First-principles data

Q: What does r²SCAN give for the calcium rhenium nitride CaReN3 (C2/c)?
A: The effective mass of holes at 13° to the a-axis is 2.9 m₀, the m*_h,b is 3.5 m₀ and the effective hole mass along a direction tilted 13° from the normal to the a–b plane is 3.6 m₀.

Task: estimate the r2SCAN+U result for Li4FeTeO6 (C2).
Answer: effective mass of holes at 15° to the a-axis 5.3 m₀, effective hole mass along a direction tilted 15° from the normal to the a–b plane 10 m₀ and m*_h,b 48 m₀

Task: estimate the r2SCAN+rVV10 result for C17H16N4S (P-1).
Answer: m* of holes at 19° from the c-axis 4.5 m₀, hole eff. mass (20° from bc-plane normal) 16 m₀ and m_h* (13° from b) 18 m₀

Q: What does r²SCAN give for Cs2MgGeO4 (Pc)?
A: The m*_h,b is 3.2 m₀, the effective hole mass along a direction tilted 6° from the normal to the a–b plane is 4.5 m₀ and the effective mass of holes at 6° to the a-axis is 6.2 m₀.

Task: estimate the r2SCAN+U result for FeMoO4F (P4/nmm).
Answer: basal-plane hole effective mass 1.8 m₀ and hole eff. mass (c direction) 2.7 m₀

Task: estimate the r²SCAN result for MgMnIn4S8 (R3m).
Answer: basal-plane hole effective mass 1.2 m₀ and hole eff. mass (c direction) 0.95 m₀

Task: estimate the r2SCAN+rVV10 result for the lanthanum scandium selenide LaScSe3 (Pnma).
Answer: m*_h,b 0.37 m₀, m_h* (∥ a) 0.38 m₀ and hole eff. mass (c direction) 1.6 m₀

Task: estimate the r2SCAN+U result for the cobalt gallium tungsten oxide CoGaWO6 (P4_2nm).
Answer: basal-plane hole effective mass 3.0 m₀ and hole eff. mass (c direction) 4.8 m₀

Task: estimate the r2SCAN+rVV10 result for MnC6N2H4Br2 (P2_1).
Answer: m_h* (∥ a) 0.71 m₀

Task: estimate the r2SCAN+rVV10 result for C12H15N3O4 (P1).
Answer: hole effective mass at 11° from [10−1] 2.6 m₀ and hole effective mass at 27° from [1−10] 8.1 m₀

Task: estimate the r²SCAN result for Li2TaSbO6 (R3).
Answer: basal-plane hole effective mass 3.2 m₀ and hole eff. mass (c direction) 3.5 m₀

Q: What does r2SCAN+rVV10 give for the sodium bismuth selenide NaBiSe2 (R-3m)?
A: The basal-plane hole effective mass is 0.82 m₀ and the hole eff. mass (c direction) is 1.9 m₀.

Task: estimate the r2SCAN+rVV10 result for C11H13NO2 (C2).
Answer: m* of holes at 2° from the c-axis 2.4 m₀, hole eff. mass (2° from bc-plane normal) 2.8 m₀ and m*_h,b 23 m₀

Task: estimate the r2SCAN+U result for CeAsO3 (P2_1/m).
Answer: m_h* (∥ a) 35 m₀

Task: estimate the r2SCAN+U result for the magnesium molybdenum fluoride MgMoF6 (P-31c).
Answer: basal-plane hole effective mass 28 m₀

Task: estimate the r2SCAN+rVV10 result for the rubidium silver tin bromide RbAgSn2Br6 (R3).
Answer: basal-plane hole effective mass 0.50 m₀ and hole eff. mass (c direction) 0.39 m₀

Task: estimate the r2SCAN+rVV10 result for Rb4Th2(P2Se6)3 (P-1).
Answer: hole effective mass at 7° from [110] 1.2 m₀, hole effective mass at 5° from [1−10] 2.2 m₀ and hole effective mass perpendicular to the ab plane 49 m₀

Task: estimate the r2SCAN+rVV10 result for the lithium yttrium iodide LiYI4 (C2/m).
Answer: effective mass of holes at 9° to the a-axis 0.65 m₀, effective hole mass along a direction tilted 9° from the normal to the a–b plane 3.4 m₀ and m*_h,b 5.4 m₀

Task: estimate the r2SCAN+rVV10 result for CsAlP2Se7 (C2).
Answer: m*_h,b 1.1 m₀, hole effective mass at 9° from [101] 1.1 m₀ and m* of holes at 23° from the c-axis 4.4 m₀

Q: What does r2SCAN+rVV10 give for Ba4Te2SeS (P2/m)?
A: The m*_h,b is 0.68 m₀, the effective mass of holes at 8° to the a-axis is 0.77 m₀ and the effective hole mass along a direction tilted 8° from the normal to the a–b plane is 1.1 m₀.

Task: estimate the r2SCAN+rVV10 result for CsSnICl2 (P2_1/m).
Answer: m_h* (∥ a) 0.24 m₀, m*_h,b 12 m₀ and hole effective mass perpendicular to the ab plane 16 m₀

Q: What does r²SCAN give for PdCrSnO6 (P42nm)?
A: The basal-plane hole effective mass is 8.4 m₀ and the hole eff. mass (c direction) is 22 m₀.

Task: estimate the r²SCAN result for RbAuH3 (I4/mmm).
Answer: basal-plane hole effective mass 0.31 m₀ and hole eff. mass (c direction) 3.2 m₀

Task: estimate the r2SCAN+rVV10 result for Cs3TlBr4 (P2/c).
Answer: hole eff. mass (c direction) 3.1 m₀, m_h* normal to the bc plane 4.0 m₀ and m*_h,b 4.2 m₀

Q: What does r²SCAN give for the potassium thallium chromium oxide KTlCrO4 (Cmcm)?
A: The hole eff. mass (c direction) is 1.2 m₀, the m_h* (∥ a) is 8.4 m₀ and the m*_h,b is 8.6 m₀.

Task: estimate the r²SCAN result for the yttrium beryllium phosphide YBe3P3 (R-3).
Answer: basal-plane hole effective mass 0.29 m₀ and hole eff. mass (c direction) 0.54 m₀

Q: What does r2SCAN+U+rVV10 give for VBrCl2 (P-1)?
A: The m_h* (∥ a) is 1.9 m₀, the m_h* (11° from b) is 24 m₀ and the effective hole mass along a direction tilted 11° from the normal to the a–b plane is 34 m₀.

Q: What does r2SCAN+rVV10 give for the magnesium tin iodide MgSnI4 (C2/m)?
A: The effective hole mass along a direction tilted 14° from the normal to the a–b plane is 0.37 m₀, the m*_h,b is 1.0 m₀ and the effective mass of holes at 14° to the a-axis is 1.1 m₀.

Q: What does r²SCAN give for Ag2Al2GeO6 (C2/m)?
A: The hole eff. mass (5° from bc-plane normal) is 1.6 m₀, the m*_h,b is 2.2 m₀ and the m* of holes at 5° from the c-axis is 4.6 m₀.

Q: What does r²SCAN give for TaNbCo2Sn2 (Pm)?
A: The m*_h,b is 1.4 m₀, the m_h* (∥ a) is 1.4 m₀ and the hole effective mass perpendicular to the ab plane is 1.4 m₀.

Q: What does r2SCAN+U give for MgTi2(PO4)3 (R-3c)?
A: The basal-plane hole effective mass is 9.9 m₀ and the hole eff. mass (c direction) is 3.5 m₀.

Q: What does r²SCAN give for the calcium silver fluoride CaAgF5 (P-1)?
A: The m_h* (∥ a) is 19 m₀.